Calculated properties

We ran r²SCAN+U on Co7Te3O20 (No. 10) and found that its unit cell volume is 288.9 Å³ and its number of formula units Z is 1.
When Pd3Bi2S2 (R-3m) is calculated with SevenNet-0 (machine-learned potential), the unit cell volume (hexagonal axes) is 451.5 Å³ and the number of formula units Z is 3.
When CaPbCu2SnTe4 (P1) is calculated with r²SCAN+rVV10, the unit cell volume (Z = 2) is 527.6 Å³.
When MgPtAl2O6 (R3) is calculated with DFT-r2SCAN, the unit cell volume (hexagonal axes, Z = 3) is 285.3 Å³.
We ran PW91 on BaSrTi2O6 (Fm-3m) and found that its unit cell volume is 505.5 Å³, its number of atoms in the cell is 40 and its volume per atom is 12.64 Å³.
When W4GeSi7 (No. 25) is calculated with DFT-PBEsol, the unit cell volume is 162.6 Å³, the number of formula units Z is 1 and the volume per atom is 13.55 Å³.
We ran DFT-r2SCAN on Sc3ZrC2N2 (P4/mmm) and found that its unit cell volume (Z = 1) is 97.52 Å³ and its volume per atom is 12.19 Å³.
We ran DFT-r2SCAN on Sn2NiCoNb2 (No. 115) and found that its unit cell volume is 105.4 Å³ and its number of atoms in the cell is 6.
We ran DFT-PBE on Fe3GeC2 (No. 194) and found that its unit cell volume is 119.5 Å³ and its number of atoms in the cell is 12.
When TaFe4Pd (F-43m) is calculated with OFR2, the unit cell volume is 297.8 Å³ and the number of formula units Z is 4.
We ran DFT-PBEsol on BSi2Sb (No. 122) and found that its unit cell volume is 292.8 Å³ and its number of formula units Z is 4.
When Ir3HfY2 (No. 123) is calculated with MS0, the unit cell volume is 112.9 Å³, the number of formula units Z is 1 and the volume per atom is 18.82 Å³.
When Mg2Sn2P3Sb (C2) is calculated with SG4, the unit cell volume is 426.0 Å³ and the number of formula units Z is 2.
We ran DFT-r2SCAN on CaNaP (No. 129) and found that its unit cell volume is 137.4 Å³ and its number of formula units Z is 2.
We ran DFT-r2SCAN on Ba4Pt2AuZn (P-6m2) and found that its unit cell volume (8 atoms) is 316.1 Å³.
We ran B3LYP on BaLa2In2Se7 (Pbam) and found that its unit cell volume is 711.8 Å³ and its number of formula units Z is 2.
When LiSr3OsO6 (R-3c) is calculated with DFT-r2SCAN, the unit cell volume (hexagonal axes, Z = 6) is 900.2 Å³.
When PtSnZrTe6 (No. 8) is calculated with HSE06+D3(BJ), the unit cell volume (Z = 2) is 486.6 Å³ and the volume per atom is 27.03 Å³.
When SnCdP2 chalcopyrite is calculated with rVV10, the unit cell volume (Z = 4) is 423.8 Å³.
When Ba3CaNb2O9 (P-3m1) is calculated with DFT-r2SCAN, the unit cell volume (Z = 1) is 221.1 Å³.
We ran DFT-PBEsol on BeSrSbH (No. 156) and found that its unit cell volume is 73.93 Å³, its number of atoms in the cell is 4 and its volume per atom is 18.48 Å³.
We ran DFT-PBE on InScGa2N4 (No. 47) and found that its unit cell volume (8 atoms) is 89.79 Å³.
We ran r²SCAN+rVV10 on orthorhombic SiS2 (Ibam) and found that its unit cell volume is 292.0 Å³ and its number of atoms in the cell is 12.
We ran DFT-PBEsol on Sb2WO6 (No. 41) and found that its unit cell volume is 486.2 Å³ and its number of atoms in the cell is 36.
We ran PET-OMat-S (machine-learned potential) on Al4BAs3Bi2 (R3m) and found that its unit cell volume (hexagonal axes) is 757.3 Å³ and its number of atoms in the cell is 30.
When ZnMgSeTe (No. 9) is calculated with DFT-r2SCAN, the unit cell volume is 442.1 Å³ and the number of formula units Z is 4.
We ran DFT-r2SCAN on InAuTm (No. 189) and found that its unit cell volume (9 atoms) is 197.7 Å³ and its volume per atom is 21.97 Å³.
We ran MACE-MPA-0 (machine-learned potential) on BiInK2Cl6 (No. 146) and found that its unit cell volume (hexagonal axes, 30 atoms) is 1083 Å³.
We ran DFT-r2SCAN on Nb2Ta3 (No. 166) and found that its unit cell volume (hexagonal axes) is 270.1 Å³ and its number of formula units Z is 3.
We ran DFT-r2SCAN on SrCa3Pt (Cmmm) and found that its unit cell volume (20 atoms) is 706.6 Å³ and its volume per atom is 35.33 Å³.
When Mo5Sc (No. 12) is calculated with MACE-MPA-0 (machine-learned potential), the unit cell volume is 196.5 Å³ and the number of formula units Z is 2.
We ran DFT-PBEsol on AgGdS2 (No. 166) and found that its unit cell volume (hexagonal axes, 12 atoms) is 246.2 Å³.